Simulation summary

Crystal; Space group; System; Method; Electronic heat capacity coefficient γ [mJ/(mol K²)]
NbIrNiZn; I-4m2; -; PBEsol+DMFT; 3.436
ordered Zr1.5Ti0.5N; Amm2; -; PBEsol+DMFT; 4.104
Pd3Au2Ga2; C2/m; -; PBEsol+DMFT; 5.229
NiAg2In; I4/mmm; on the lattice of AuAg2In; PBEsol+DMFT; 8.692
Sc3CoPt2; P4/mmm; at 12 GPa; PBEsol+DMFT; 12.882
LaIrPd; Imma; -; PBEsol+DMFT; 4.338
TiCuFeAl; F-43m; -; PBEsol+DMFT; 10.776
CoN (cobalt mononitride); P63mc; -; PBEsol+DMFT; 4.544
Co6IrGe4; P3m1; -; PBEsol+DMFT; 50.27
Ba2Co3Rh3Pb4; P6/mmm; (1+1) SL; PBEsol+DMFT; 102.97
Y6HfTiO2; Pmma; 2 + 2 superlattice; PBEsol+DMFT; 32.29
Heusler NbCo2Al; Fm-3m; -0.8% biaxial strain in the (001) plane; PBEsol+DMFT; 27.932
NiAlP; F-43m; -; PBEsol+DMFT; 1.314
Co4CO; Fdd2; in the Co4CN lattice; PBEsol+DMFT; 42.480
FeMn2Pt; P4/mmm; -; PBEsol+DMFT; 74.60
MnCoSi2; C2/m; -; PBEsol+DMFT; 2.824
Sc2HfRh2; P-3m1; -; PBEsol+DMFT; 7.150
MoWGe4; Cmmm; at 9 GPa; PBEsol+DMFT; 2.448
TaNb2HfC4; P3m1; -; PBEsol+DMFT; 9.816
Hf3Mn2Ir; P4/mmm; -; PBEsol+DMFT; 20.790
Ni3AgAl2; P4/mmm; -; PBEsol+DMFT; 7.236
WCr3(110) surface; Fm-3m; t_film = 8.2 Å; PBEsol+DMFT; 11.024
Co2AgCu; Pmma; -; PBEsol+DMFT; 81.00
Ni2GaAl; Fm-3m; -; PBEsol+DMFT; 4.144